First-principles data

- β-strontium imide, oxygen-on-nitrogen substitution, in the growth limit that most favours this defect: r2SCAN with HSE06 band edges formation energy E_f of the defect with charge -1 for a Fermi level at the top of the valence band 3.67 eV
- 1:2 ordered perovskite barium magnesium niobate, terbium-on-barium substitution, Wyckoff position 1a at (0, 0, 0), chemical potentials most favourable to the defect: r2SCAN with HSE06 band edges (remark: further charges may be stable) formation energy E_f of the defect with charge +1 for a Fermi level at the top of the valence band -2.51 eV
- corundum-type indium sulfide, fluorine-on-sulfur substitution, in the growth limit that most favours this defect: r2SCAN with HSE06 band edges formation energy E_f of the defect with charge +1 for a Fermi level at the top of the valence band -1.07 eV, formation energy E_f of the defect with charge 0 for a Fermi level at the top of the valence band 0.32 eV
- In2Te3 (I41md), F on Te's site, site 8b at 0 0.24 0.23, in the growth that favours it most: r2SCAN+rVV10 with HSE06 band edges formation energy E_f of the defect with charge +1 for a Fermi level at the top of the valence band 0.44 eV, formation energy E_f of the defect with charge -1 for a Fermi level at the top of the valence band 2.11 eV
- SiSeS (#14), iron-on-silicon substitution, in the growth limit that most favours this defect: r2SCAN+rVV10 with HSE06 band edges formation energy E_f of the defect with charge +2 for a Fermi level at the top of the valence band 1.61 eV, formation energy E_f of the defect with charge +1 for a Fermi level at the top of the valence band 1.01 eV, formation energy E_f of the defect with charge 0 for a Fermi level at the top of the valence band 1.39 eV, formation energy E_f of the defect with charge -1 for a Fermi level at the top of the valence band 2.65 eV, formation energy E_f of the defect with charge -2 for a Fermi level at the top of the valence band 5.80 eV, formation energy E_f of the defect with charge -3 for a Fermi level at the top of the valence band 9.96 eV
- BiInTeS2 (#11), tin-on-bismuth substitution, in the growth limit that most favours this defect: r2SCAN+rVV10 with HSE06 band edges (remark: further charges may be stable) formation energy E_f of the defect with charge +1 for a Fermi level at the top of the valence band -0.22 eV, formation energy E_f of the defect with charge 0 for a Fermi level at the top of the valence band 0.48 eV, formation energy E_f of the defect with charge -1 for a Fermi level at the top of the valence band 1.16 eV
- Al6Ge5 (#167), hydrogen at an interstitial site, in the growth limit that most favours this defect: r2SCAN with HSE06 band edges formation energy E_f of the defect with charge +1 for a Fermi level at the top of the valence band 0.98 eV, formation energy E_f of the defect with charge -1 for a Fermi level at the top of the valence band 2.10 eV
- BaLa2O4 (#227), magnesium-on-lanthanum substitution, in the growth limit that most favours this defect: r2SCAN with HSE06 band edges formation energy E_f of the defect with charge +1 for a Fermi level at the top of the valence band 1.59 eV, formation energy E_f of the defect with charge 0 for a Fermi level at the top of the valence band 2.81 eV, formation energy E_f of the defect with charge -1 for a Fermi level at the top of the valence band 3.82 eV
- Tb2Ti2O5S2 (#139), terbium on the titanium site, in the growth limit that most favours this defect: r2SCAN with HSE06 band edges formation energy E_f of the defect with charge 0 for a Fermi level at the top of the valence band 2.24 eV, formation energy E_f of the defect with charge -1 for a Fermi level at the top of the valence band 2.25 eV
- ordered Ga0.25Al0.75N (#215), aluminum on the gallium site, in the growth limit that most favours this defect: r2SCAN with HSE06 band edges formation energy E_f of the defect with charge 0 for a Fermi level at the top of the valence band -0.02 eV
- BaSr2O3 (#71), erbium-on-strontium substitution, in the growth limit that most favours this defect: r2SCAN with HSE06 band edges formation energy E_f of the defect with charge +1 for a Fermi level at the top of the valence band -2.99 eV, formation energy E_f of the defect with charge 0 for a Fermi level at the top of the valence band 0.93 eV
- TaI2Cl3 (#2), chlorine self-interstitial, host decomposition products as atomic reservoirs: r2SCAN+rVV10 with HSE06 band edges formation energy E_f of the defect with charge +1 for a Fermi level at the top of the valence band 1.11 eV, formation energy E_f of the defect with charge 0 for a Fermi level at the top of the valence band 2.54 eV, formation energy E_f of the defect with charge -1 for a Fermi level at the top of the valence band 4.17 eV
- CaGeO3 (I41/a), La on Ca's site, site 8e at 0 0.25 0.37, in the growth that favours it most: r2SCAN with HSE06 band edges formation energy E_f of the defect with charge +1 for a Fermi level at the top of the valence band -2.77 eV, formation energy E_f of the defect with charge -1 for a Fermi level at the top of the valence band 5.67 eV
- ordered Mg0.125Zn0.875Se (#216), titanium-on-magnesium substitution, in the growth limit that most favours this defect: r2SCAN with HSE06 band edges (remark: further charges may be stable) formation energy E_f of the defect with charge +2 for a Fermi level at the top of the valence band -1.38 eV, formation energy E_f of the defect with charge +1 for a Fermi level at the top of the valence band -0.59 eV, formation energy E_f of the defect with charge 0 for a Fermi level at the top of the valence band 1.03 eV
- germanium disulfide (#122), holmium-on-germanium substitution, in the growth limit that most favours this defect: r2SCAN with HSE06 band edges (remark: further charges may be stable) formation energy E_f of the defect with charge +2 for a Fermi level at the top of the valence band 1.24 eV, formation energy E_f of the defect with charge +1 for a Fermi level at the top of the valence band 1.94 eV, formation energy E_f of the defect with charge -1 for a Fermi level at the top of the valence band 3.60 eV
- beta-tin selenide, selenium monovacancy, in the growth limit that most favours this defect: r2SCAN+rVV10 with HSE06 band edges (remark: further charges may be stable; By its imaginary polar vibration the perfect crystal would distort at 0 K, and these numbers are for the undistorted form) formation energy E_f of the defect with charge +1 for a Fermi level at the top of the valence band 1.23 eV, formation energy E_f of the defect with charge 0 for a Fermi level at the top of the valence band 1.26 eV
- ordered CdTe0.2S0.8 (#119), sulfur self-interstitial, in the growth limit that most favours this defect: r2SCAN+rVV10 with HSE06 band edges formation energy E_f of the defect with charge +1 for a Fermi level at the top of the valence band 1.39 eV, formation energy E_f of the defect with charge 0 for a Fermi level at the top of the valence band 1.63 eV, formation energy E_f of the defect with charge -1 for a Fermi level at the top of the valence band 3.99 eV, formation energy E_f of the defect with charge -2 for a Fermi level at the top of the valence band 5.31 eV
- C3H12NNaO8P2 (P-1), N vacancy, in equilibrium with the phases into which the crystal would decompose: r2SCAN+rVV10 with HSE06 band edges (remark: further charges may be stable) formation energy E_f of the defect with charge -1 for a Fermi level at the top of the valence band 3.56 eV
- La2NBr2F (#72), fluorine monovacancy, in the growth limit that most favours this defect: r2SCAN with HSE06 band edges formation energy E_f of the defect with charge +1 for a Fermi level at the top of the valence band -2.26 eV, formation energy E_f of the defect with charge 0 for a Fermi level at the top of the valence band 0.05 eV, formation energy E_f of the defect with charge -1 for a Fermi level at the top of the valence band 3.36 eV
- Na5Nd4Si4O16F (#82), sodium monovacancy, Wyckoff position 2a at (0, 0, 0), chemical potentials most favourable to the defect: r2SCAN with HSE06 band edges (remark: further charges may be stable) formation energy E_f of the defect with charge 0 for a Fermi level at the top of the valence band 1.73 eV, formation energy E_f of the defect with charge -1 for a Fermi level at the top of the valence band 3.03 eV
- AgAlTe2 (I-42d), Te vacancy, in the growth that favours it most: r2SCAN+rVV10 with HSE06 band edges formation energy E_f of the defect with charge +2 for a Fermi level at the top of the valence band 1.64 eV, formation energy E_f of the defect with charge +1 for a Fermi level at the top of the valence band 2.53 eV, formation energy E_f of the defect with charge 0 for a Fermi level at the top of the valence band 2.18 eV, formation energy E_f of the defect with charge -1 for a Fermi level at the top of the valence band 3.26 eV, formation energy E_f of the defect with charge -2 for a Fermi level at the top of the valence band 4.84 eV, formation energy E_f of the defect with charge -3 for a Fermi level at the top of the valence band 7.49 eV
- Y3BiO7 (#2), nitrogen-on-oxygen substitution, 2i site at (0.3, 0.07, 0.51), in equilibrium with the host's decomposition products: r2SCAN with HSE06 band edges formation energy E_f of the defect with charge +3 for a Fermi level at the top of the valence band 0.73 eV, formation energy E_f of the defect with charge +2 for a Fermi level at the top of the valence band 1.93 eV, formation energy E_f of the defect with charge +1 for a Fermi level at the top of the valence band 3.11 eV, formation energy E_f of the defect with charge -1 for a Fermi level at the top of the valence band 7.43 eV
- dysprosium oxyfluoride (#166), fluorine on the oxygen site, in the growth limit that most favours this defect: r2SCAN with HSE06 band edges formation energy E_f of the defect with charge +1 for a Fermi level at the top of the valence band -4.67 eV
- BaB2Se4 (#66), fluorine-on-selenium substitution, Wyckoff 8l, (x, y, z) = (0.25, 0.89, 0), allowed chemical potentials minimizing the defect's ΔH_f: r2SCAN+rVV10 with HSE06 band edges formation energy E_f of the defect with charge +1 for a Fermi level at the top of the valence band 0.53 eV, formation energy E_f of the defect with charge -1 for a Fermi level at the top of the valence band 4.83 eV
- Zn4BeS5 (#119), sulfur on the zinc site, site 4e, (x, y, z) = (0, 0, 0.41), μ limit with the lowest defect E_form: r2SCAN with HSE06 band edges formation energy E_f of the defect with charge +2 for a Fermi level at the top of the valence band 1.53 eV, formation energy E_f of the defect with charge +1 for a Fermi level at the top of the valence band 1.73 eV, formation energy E_f of the defect with charge 0 for a Fermi level at the top of the valence band 2.49 eV, formation energy E_f of the defect with charge -1 for a Fermi level at the top of the valence band 4.35 eV, formation energy E_f of the defect with charge -2 for a Fermi level at the top of the valence band 6.45 eV
- Tb3ONSe2 (#12), terbium monovacancy, most favourable growth environment for this defect, position 4i, (x, y, z) = (0.19, 0, 0.68): r2SCAN with HSE06 band edges formation energy E_f of the defect with charge +3 for a Fermi level at the top of the valence band 3.08 eV, formation energy E_f of the defect with charge +2 for a Fermi level at the top of the valence band 3.44 eV, formation energy E_f of the defect with charge +1 for a Fermi level at the top of the valence band 3.83 eV, formation energy E_f of the defect with charge 0 for a Fermi level at the top of the valence band 5.21 eV, formation energy E_f of the defect with charge -2 for a Fermi level at the top of the valence band 7.56 eV, formation energy E_f of the defect with charge -3 for a Fermi level at the top of the valence band 9.00 eV
- Sr3AlP3 (#64), iron-on-aluminum substitution, in the growth limit that most favours this defect: r2SCAN+rVV10 with HSE06 band edges formation energy E_f of the defect with charge +3 for a Fermi level at the top of the valence band 0.30 eV, formation energy E_f of the defect with charge +2 for a Fermi level at the top of the valence band 0.02 eV, formation energy E_f of the defect with charge +1 for a Fermi level at the top of the valence band 0.02 eV, formation energy E_f of the defect with charge 0 for a Fermi level at the top of the valence band 0.38 eV, formation energy E_f of the defect with charge -1 for a Fermi level at the top of the valence band 1.79 eV, formation energy E_f of the defect with charge -2 for a Fermi level at the top of the valence band 4.04 eV
- Ti2SnO6 (P-31m), interstitial O, in the growth that favours it most: r2SCAN with HSE06 band edges (remark: further charges may be stable) formation energy E_f of the defect with charge +2 for a Fermi level at the top of the valence band 1.05 eV, formation energy E_f of the defect with charge +1 for a Fermi level at the top of the valence band 2.46 eV, formation energy E_f of the defect with charge 0 for a Fermi level at the top of the valence band 3.68 eV, formation energy E_f of the defect with charge -1 for a Fermi level at the top of the valence band 7.02 eV, formation energy E_f of the defect with charge -2 for a Fermi level at the top of the valence band 9.06 eV
- ordered CdGe0.5Si0.5As2 (#82), lithium-on-cadmium substitution, 2c position, (x, y, z) = (0, 0.5, 0.25), growth chemical potentials minimizing the defect's E_form: r2SCAN+rVV10 with HSE06 band edges formation energy E_f of the defect with charge 0 for a Fermi level at the top of the valence band 0.84 eV, formation energy E_f of the defect with charge -1 for a Fermi level at the top of the valence band 0.85 eV
- Ba2Sn3O8 (#12), nitrogen-on-oxygen substitution, most favourable growth environment for this defect, position 4i, (x, y, z) = (0.09, 0, 0.4): r2SCAN with HSE06 band edges formation energy E_f of the defect with charge +2 for a Fermi level at the top of the valence band 1.84 eV, formation energy E_f of the defect with charge 0 for a Fermi level at the top of the valence band 3.09 eV, formation energy E_f of the defect with charge -1 for a Fermi level at the top of the valence band 5.11 eV
- Sr2BiScO6 (#14), lithium-on-strontium substitution, in the growth limit that most favours this defect: r2SCAN with HSE06 band edges (remark: further charges may be stable) formation energy E_f of the defect with charge +2 for a Fermi level at the top of the valence band 1.16 eV, formation energy E_f of the defect with charge +1 for a Fermi level at the top of the valence band 1.96 eV, formation energy E_f of the defect with charge -1 for a Fermi level at the top of the valence band 3.67 eV
- ordered Mg0.5Zn0.5Se (#26), fluorine-on-selenium substitution, 2b lattice site, (x, y, z) = (0.5, 0.34, 0.87), growth limit where this defect forms most easily: r2SCAN+rVV10 with HSE06 band edges formation energy E_f of the defect with charge +1 for a Fermi level at the top of the valence band -0.30 eV, formation energy E_f of the defect with charge -1 for a Fermi level at the top of the valence band 4.24 eV